Computed values

Rb2RuBr2Cl4 (space group I4/mmm, no. 139)
functional: r2SCAN+rVV10 shifted to the HSE06 gap
calculated E_onset − Eg: 0.25 eV
direct absorption onset at α = 10 μm⁻¹: 1.88 eV
ideal solar cell efficiency η (thickness L = 0.5 μm, direct absorption): 15.0 %